First-principles data

AgMn2AlTe4 (space group I-42m), (102) surface
functional: r²SCAN+rVV10
E_vac − E_VBM: 5.62 eV

YRuRhGe2 (space group I-4m2)
functional: r2SCAN
Drude plasma energy ħΩ_p: 4.75 eV
r.m.s. Fermi speed: 6.62 ×10⁵ m/s
ρλ: 14.8 ×10⁻¹⁶ Ω m²
lowest free-carrier plasma energy: 3.99 eV
Drude plasma energy (maximum over directions): 5.99 eV
ρλ along the most favorable axis: 9.43 ×10⁻¹⁶ Ω m²

AuSn2Sb (space group R-3m), (11-20)-oriented surface, 6.3 Å film
functional: HISS
DOS near EF (about ±0.2 eV): 0.389 states/eV per atom

Li4YTaO6 (space group C2)
functional: r2SCAN
effective mass of holes at 9° to the c-axis: 1.4 m_0
mh* (9° from a*): 5.2 m_0
hole effective mass along the b axis: 7.0 m_0

BaZrV2O8 (space group C2/m)
functional: r2SCAN
energy above the convex hull: 0.0 meV atom⁻¹
cohesive energy of the solid: 6.39 eV atom⁻¹
calculated density: 3.85 g/cm³

CaBe2Ge2-type UCo2P2
functional: r2SCAN
U RMS displacement per axis at 0 K: 0.027 Å
Co RMS displacement per axis at 0 K: 0.038 Å
P RMS displacement per axis at 0 K: 0.044 Å

CsLaO2 (space group R-3m)
functional: SG4
lowest Γ-point phonon frequency excluding acoustic modes (imaginary reported as negative): 42.74 cm^-1

RbK4CuAs2 (space group P63/mmc)
functional: HSE06
calculated lowest direct bandgap: 1.06 eV
calculated electronic band gap Eg with SOC included: 1.00 eV

Ni3Zn2Sn2 (space group R3m), Sn-119 Moessbauer spectrometry
functional: r2SCAN
average isomer shift relative to CaSnO3 or SnO2: 1.53 mm/s

CdBeS2 (space group I-42d), N substitutional on S
functional: HSE06
(2+/+) defect level above the top of the valence band: 0.33 eV
(2+/+) defect level below the bottom of the conduction band: 3.20 eV
(+/-) defect level above the top of the valence band: 0.70 eV
(+/-) defect level below the bottom of the conduction band: 2.82 eV

double perovskite NaBa2ReO6, (110)-oriented surface, terminated by 2 O, with NaBa2ReO2 beneath, from the bulk band edges
functional: HSE06
surface EA: 3.25 eV

TeSe3O (space group P1)
functional: r²SCAN+rVV10 and r²SCAN
remark: signs depend on the cell's orientation
piezoelectric charge coefficient d31: -5.9 pC/N
piezoelectric charge coefficient d32: 2.0 pC/N
piezoelectric charge coefficient d33: 8.8 pC/N
piezoelectric charge coefficient d34: 20.6 pC/N
piezoelectric charge coefficient d35: -4.0 pC/N
piezoelectric charge coefficient d36: -3.1 pC/N

CsAgCdTeSe (space group Pnma), (011) surface
functional: r²SCAN+rVV10
surface energy σ: 0.44 J m-2

C9H16B10N2 (space group P-1)
functional: r²SCAN+rVV10
mean atomic volume: 8.9 Å³/atom

ErAgS2 (space group I41md), valence-band holes
functional: r²SCAN+SOC
thermopower at 300 K for a doping level of 1e+18 cm⁻³: 580 μV/K
thermopower at 300 K for a doping level of 1e+19 cm⁻³: 383 μV/K
thermopower at 300 K for a doping level of 1e+20 cm⁻³: 194 μV/K
thermopower at 300 K for a doping level of 1e+21 cm⁻³: 44 μV/K

Ba2SrCaS4 (space group P2/m), at 300 K
functional: r²SCAN+rVV10
cubic force at classical thermal amplitudes (% of harmonic): 18
four-phonon scattering as a percentage of all scattering of heat-carrying phonons: 6
off-diagonal contribution to lattice thermal conductivity in percent: 3